The N self-interstitial in Mg3N4W in Pmn2_1 (in the growth limit that most favours this defect) was studied in r²SCAN with HSE06 band edges (remark: further charges may be stable), where its formation energy for EF in the middle of the band gap equals 3.84 eV.
A neutral Fe vacancy in Mo2FeB2 in P4/mbm (Fe-rich) was studied in r2SCAN, where its formation energy without structural relaxation equals 2.04 eV and its change in net magnetic moment equals 2.7 Bohr magnetons.